| formula | symmetry | method | remark | result |
|---|---|---|---|---|
| monoclinic Tl2ScPuS4 | P2/m | r2SCAN+rVV10 | - | splitting between the top valence band and the next same-spin band 0.17 eV |
| orthorhombic AuSn4(001) grown on orthorhombic SrH2(001) | - | r2SCAN+rVV10 | - | minimum distance across the interface d_min 1.98 Å; dipole-induced potential shift at the interface 1.96 eV |
| tetragonal HgGaAlSe4 | I-4 | vdW-DF-cx | - | calculated energy band gap 1.28 eV |
| MgPt6Zn | P4/mmm | r²SCAN | - | Re(ε) at 633 nm -6.8; imaginary dielectric function ε_2(633 nm) 24 |
| orthorhombic La2Ni2Ge3 | Cmcm | r²SCAN | - | germanium 4s occupation number per atom 1.4; occupied Ge 4s band center relative to the Fermi level -8.62 eV; germanium 4p occupation number per atom 2.9; occupied Ge 4p band center relative to the Fermi level -2.80 eV |
| Gd2SiO4Te | Pbcm | r²SCAN | - | per-axis rms displacement of Gd atoms from equilibrium at 298 K 0.078 Å; per-axis rms displacement of Si atoms from equilibrium at 298 K 0.063 Å; per-axis rms displacement of O atoms from equilibrium at 298 K 0.080 Å; per-axis rms displacement of Te atoms from equilibrium at 298 K 0.084 Å |
| tetragonal Ba4HfAs4 | P4_2/nmc | r2SCAN+rVV10 | - | DOS effective mass m_d* of the conduction band 0.92 m₀; effective density of states in the conduction band at 300 K 2.2e+19 cm⁻³; energy of the next conduction band above the lowest one 0.15 eV; hole effective mass 0.84 m₀; valence band DOS mass 1.5 m₀; valence-band effective DOS at 300 K 4.6e+19 cm⁻³ |
| tetragonal NbP(001) grown on fcc Cu(100), coincidence cell 2 | - | r2SCAN+rVV10 | - | minimum distance across the interface d_min 2.42 Å |
| hexagonal TiMnPb | P6_3/mmc | MACE-MPA-0 (machine-learned potential) | - | Hill shear modulus 35.49 GPa; aggregate Young's modulus Y (VRH) 93.61 GPa; elastic constant C11 131.8 GPa; elastic constant C12 84.00 GPa; elastic constant C13 41.84 GPa; elastic constant C33 176.1 GPa |
| glassy Zn0.74Si0.14In0.12O1.2 | - | r2SCAN+rVV10 | a learned potential made the glass | material density 5.23 g/cm³ |
| monoclinic thorium(IV) selenite (Th(SeO3)2) | P2_1/c | r²SCAN | - | second-order elastic constant C11 134 GPa; second-order elastic constant C12 31.2 GPa; second-order elastic constant C13 24.1 GPa; second-order elastic constant C22 85.0 GPa; second-order elastic constant C23 30.4 GPa; second-order elastic constant C33 40.9 GPa |
| Co3PtAl4 | P4/mmm | r²SCAN | - | DOS at the Fermi level (SOC included) 0.24 per eV per atom; cohesive energy including spin-orbit coupling 4.82 eV atom⁻¹ |